First-principles data

According to r2SCAN, Au2ZnGa3 [P4/nmm, #129] has a unit cell volume (Z = 2) of 224.3 Å³.
At the EAM (force field) level, TiWAl6 [P4/mmm, #123] (remark: doubtful: it relaxed to a cell whose proportions differ from the given one's by over 8%) shows a unit cell volume of 134.7 Å³, a number of atoms in the cell of 8 and a volume per atom of 16.84 Å³.
According to PBEsol, TaWCSi [R3m] has a unit cell volume (hexagonal axes, Z = 3) of 160.2 Å³ and a volume per atom of 13.35 Å³.
At the r2SCAN+rVV10 level, CuRhTe4 [P2/m] shows a unit cell volume of 149.1 Å³ and a number of atoms in the cell of 6.
According to r2SCAN+rVV10, CsTl2F3 [Pmc2_1, #26] has a unit cell volume of 278.0 Å³ and a number of atoms in the cell of 12.
At the PBE+D3 level, beta-manganese sulfide [F-43m, #216] (remark: D3 may have made this false) shows a unit cell volume (Z = 4) of 155.2 Å³.
At the PET-MAD-S 1.6 (machine-learned potential) level, WCrO6 [Pmm2, #25] (remark: doubtful: it relaxed to a cell whose proportions differ from the given one's by over 8%) shows a unit cell volume of 111.6 Å³ and a number of formula units Z of 1.
At the MACE-MPA-0 (machine-learned potential) level, Fe3NiB4 [Imm2, #44] shows a unit cell volume of 124.7 Å³, a number of atoms in the cell of 16 and a volume per atom of 7.796 Å³.
At the SevenNet-0 (machine-learned potential) level, Sc4GeO8 [C2/m, #12] shows a unit cell volume (26 atoms) of 318.9 Å³.
According to r2SCAN, Hg2Be3S4Se [R3m, #160] has a unit cell volume (hexagonal axes) of 571.9 Å³ and a number of atoms in the cell of 30.
According to r2SCAN+D4, MgHgTe2 [P-4m2] has a unit cell volume of 136.7 Å³, a number of atoms in the cell of 4 and a volume per atom of 34.17 Å³.
At the r2SCAN+rVV10 level, lithium thiocyanate [C2/m, #12] shows a unit cell volume of 256.3 Å³ and a number of formula units Z of 4.
According to r2SCAN, Tb2Ir3Si [P63/mmc] has a unit cell volume (Z = 2) of 207.6 Å³ and a volume per atom of 17.30 Å³.
According to r2SCAN+D4, AsTeSe4 [C2/m, #12] has a unit cell volume (Z = 2) of 302.4 Å³ and a volume per atom of 25.20 Å³.
According to PBEsol, bismuth indate [R-3, #148] has a unit cell volume (hexagonal axes, Z = 6) of 430.7 Å³.
According to r2SCAN, PbPt2O6 [P-31m] has a unit cell volume of 110.4 Å³, a number of formula units Z of 1 and a volume per atom of 12.27 Å³.